First-principles data

Compound, Symmetry, System, Method, Remark, Longest center-to-vertex distance in the Co coordination polyhedron [Å], Average lateral strain [%]
monoclinic Co6Cu2IrRu6, Cm, uniaxial strain ε = +1.6% along [001], r2SCAN meta-GGA, not the ground state, 2.658, -0.342